First-principles data

Q: What does r²SCAN give for the Nb-Ni compound NbNi [P4/mmm, #123]?
A: The optical reflectivity at a wavelength of 589 nm is 62.79 %, the index of refraction at 589 nm is 2.324, the 589 nm extinction coefficient is 3.733, the index of refraction at 193 nm is 1.033 and the 193 nm extinction coefficient is 2.658.

Q: What does r²SCAN give for GePb5C5Sn [Pmm2, #25]?
A: The optical reflectivity at a wavelength of 589 nm is 36.95 %, the 589 nm extinction coefficient is 1.558, the index of refraction at 193 nm is 1.631 and the 193 nm extinction coefficient is 2.132.

Task: estimate the HLE17 result for MoW2S2Se2Te2 [P3m1, #156] (-3% (0001) biaxial strain).
Answer: optical reflectivity at a wavelength of 589 nm 39.64 %, index of refraction at 589 nm 4.269, 589 nm extinction coefficient 0.726, index of refraction at 193 nm 1.675 and 193 nm extinction coefficient 2.130

Q: What does GGA-PBEsol give for the Al-Ag compound AlAg [Pmma, #51]?
A: The optical reflectivity at a wavelength of 589 nm is 72.06 %, the index of refraction at 589 nm is 3.199, the 589 nm extinction coefficient is 5.307, the index of refraction at 193 nm is 0.904 and the 193 nm extinction coefficient is 1.480.

Task: estimate the GGA-PBEsol result for D022 vanadium trialuminide (+2.4% [100]/[001] shear strain).
Answer: optical reflectivity at a wavelength of 589 nm 54.32 %, index of refraction at 589 nm 5.059, 589 nm extinction coefficient 2.755, index of refraction at 193 nm 0.816 and 193 nm extinction coefficient 3.072

Q: What does r2SCAN+rVV10 give for the Mg-Ga-Sn compound Mg4GaSn5 [P4/mmm, #123]?
A: The optical reflectivity at a wavelength of 589 nm is 71.61 %, the index of refraction at 589 nm is 2.523, the 589 nm extinction coefficient is 4.810, the index of refraction at 193 nm is 0.227 and the 193 nm extinction coefficient is 2.090.

Task: estimate the GGA-PBEsol result for FeKO6I [P312, #149] (5 GPa).
Answer: optical reflectivity at a wavelength of 589 nm 26.16 %, index of refraction at 589 nm 3.051, 589 nm extinction coefficient 0.341, index of refraction at 193 nm 1.554 and 193 nm extinction coefficient 1.039

Q: What does r²SCAN give for IrLaSbO6 [P312, #149] (-4.5% (0001) biaxial strain)?
A: The optical reflectivity at a wavelength of 589 nm is 14.72 %, the index of refraction at 589 nm is 2.244, the 589 nm extinction coefficient is 0.021, the index of refraction at 193 nm is 2.662 and the 193 nm extinction coefficient is 1.122.

Q: What does GGA-PBEsol give for the Mg-Pd compound MgPd3 [Pmmn, #59]?
A: The optical reflectivity at a wavelength of 589 nm is 60.47 %, the 589 nm extinction coefficient is 3.665, the index of refraction at 193 nm is 0.837 and the 193 nm extinction coefficient is 1.375.